DFT results

When monoclinic CsZnGaAs2 (C2/m, #12) is calculated with r2SCAN+rVV10, the mean net atomic charge of Cs from Bader analysis is 0.75 e, the mean net atomic charge of Zn from Bader analysis is 0.55 e, the mean net atomic charge of Ga from Bader analysis is 0.68 e and the mean net atomic charge of As from Bader analysis is -0.99 e.